At the r2SCAN+rVV10 with HSE06 band edges level, P63cm YInO3(10-10) on Fm-3m PbSe(100) shows a valence offset (film less substrate) of -2.69 eV.

According to r2SCAN+rVV10 with HSE06 band edges, the PbSe(110)/GeSe(001) heterojunction has a valence offset (film less substrate) of -0.127 eV.

According to r2SCAN+rVV10 with HSE06 band edges, the K2PdCl4(100)/TlAgTe(100) heterojunction has a valence offset (film less substrate) of -2.34 eV and a conduction offset (film less substrate) of -0.17 eV.

According to r2SCAN+rVV10 with HSE06 band edges, the cubic PbTiO3(100)/CaHCl(001) heterojunction has a valence offset (film less substrate) of 1.53 eV and a conduction offset (film less substrate) of -0.681 eV.

According to r2SCAN+rVV10 with HSE06 band edges, the KErS2(10-14)/AgIn5Se8(001) heterojunction (remark: 4f levels left out) has a valence offset (film less substrate) of 0.22 eV and a conduction offset (film less substrate) of 2.23 eV.

At the r2SCAN+rVV10 with HSE06 band edges level, the LaYO3(100)/ZnSe(100) heterojunction shows a valence offset (film less substrate) of -2.09 eV and a conduction offset (film less substrate) of 1.93 eV.

According to r2SCAN+rVV10 with HSE06 band edges, the GaSe(0001) (P63/mmc)/Zn2V2O7(021) heterojunction has a valence offset (film less substrate) of 3.09 eV and a conduction offset (film less substrate) of 1.44 eV.

According to r2SCAN+rVV10 with HSE06 band edges, Pm-3m SrTiO3(110) on Pm-3m TlBr(110) has a valence offset (film less substrate) of -0.95 eV and a conduction offset (film less substrate) of 0.54 eV.

At the r2SCAN+rVV10 with HSE06 band edges level, the NaI(100)/SnF3(100) heterojunction shows a valence offset (film less substrate) of 1.89 eV and a conduction offset (film less substrate) of 2.39 eV.

At the r2SCAN+rVV10 with HSE06 band edges level, the BaMg2P2(0001)/Sr3P4(010) heterojunction shows a valence offset (film less substrate) of -0.163 eV and a conduction offset (film less substrate) of 0.0929 eV.

At the r2SCAN+rVV10 with HSE06 band edges level, the CaNb2O4(010)/Rb2Te(111) heterojunction shows a valence offset (film less substrate) of 2.15 eV and a conduction offset (film less substrate) of 1.73 eV.

According to r2SCAN+rVV10 with HSE06 band edges, P63mc MgTe(11-20) on Pm-3m SrTiO3(100) has a valence offset (film less substrate) of 2.72 eV and a conduction offset (film less substrate) of 2.50 eV.